Calculated properties

Formula & Space group & Functional & Result \\
\hline
AmI$_{3}$ & #63 & r²SCAN+rVV10 & DOS at the Fermi level (SOC included) 1.25 per eV per atom \\
Au$_{3}$Pt$_{2}$La$_{2}$ & #12 & DFT-r2SCAN & DOS at the Fermi level (SOC included) 0.41 per eV per atom \\
WCo2Pt & I-4m2 & DFT-r2SCAN & DOS at the Fermi level (SOC included) 0.55 per eV per atom; E$_{coh}$ (SOC) 5.55 eV/atom \\
GaNiIr$_{2}$ & #225 & DFT-r2SCAN & DOS at the Fermi level (SOC included) 0.75 per eV per atom \\
Zn$_{5}$TiHf$_{2}$ & #139 & DFT-r2SCAN & DOS at the Fermi level (SOC included) 0.36 per eV per atom; E$_{coh}$ (SOC) 3.20 eV/atom \\
Ga$_{2}$Ir$_{2}$MgY & #164 & DFT-r2SCAN & DOS at the Fermi level (SOC included) 0.21 per eV per atom \\
Sn$_{2}$In$_{2}$Ag$_{5}$ & #2 & DFT-r2SCAN & DOS at the Fermi level (SOC included) 0.29 per eV per atom \\
Al$_{2}$Pt$_{2}$Co$_{2}$MnTi & #115 & DFT-r2SCAN & DOS at the Fermi level (SOC included) 0.26 per eV per atom; E$_{coh}$ (SOC) 5.11 eV/atom \\
TbIr2B2 & Fddd & DFT-r2SCAN & DOS at the Fermi level (SOC included) 0.40 per eV per atom \\
Sn$_{2}$Y$_{5}$Sb$_{2}$ & #64 & r²SCAN+rVV10 & DOS at the Fermi level (SOC included) 0.58 per eV per atom \\
Ir$_{2}$BaSi$_{2}$ & #14 & DFT-r2SCAN & DOS at the Fermi level (SOC included) 0.30 per eV per atom \\
VRh2Pt6 & C2/m & DFT-r2SCAN & DOS at the Fermi level (SOC included) 1.10 per eV per atom; E$_{coh}$ (SOC) 5.37 eV/atom \\